We ran vdW-DF-C09 on YCuPb5 (P4/mmm) and found that its cell volume is 189.0 Å³ and its number of formula units Z is 1.
We ran BEEF-vdW on La2Zr2O7 (Fd-3m) and found that its cell volume is 1294 Å³ and its number of formula units Z is 8.